Simulation summary

1. LiTl3Te2S6 in C2/m: r²SCAN shifted to the HSE06 gap real part of the refractive index at 589 nm with the electric field 43° off the a axis 4.81, index of refraction along b at a wavelength of 589 nm 5.13, RI at 589 nm (27° from the c axis) 5.33
2. Cd2PaVO6 (cadmium protactinium vanadium oxide) in #146: r²SCAN net magnetic moment μ 0.20 μB per atom